Computed values

Formula	Symmetry	System	Method	Result
AuNb2Ta8	No. 12	-	r²SCAN	electron occupation of the 5d subshell per tantalum atom 4.0; occupied Ta 5d band center relative to the Fermi level -1.87 eV; electron occupation of the 4d subshell per niobium atom 4.3; occupied Nb 4d band center relative to the Fermi level -1.84 eV; electron occupation of the 5d subshell per gold atom 9.4; occupied Au 5d band center relative to the Fermi level -5.75 eV
OsS2Br12	C2/m	at 1.5 GPa	HSE	calculated bandgap energy 1.2 eV
Cr8Mo	No. 139	-	r²SCAN	mean atomic volume 13 Å³ per atom
ordered V3Al0.5Ga0.5	No. 200	-	r²SCAN	formation energy from the elements -0.2 eV atom⁻¹